First-principles data

r²SCAN gives monoclinic La6Au2CN [P21/c, no. 14] a volume of the conventional unit cell of 525.0 Å³ and a number of formula units Z of 2.
HSE06 gives tetragonal WAgPtNi [I-4m2, no. 119] a unit cell volume (Z = 2) of 114.6 Å³.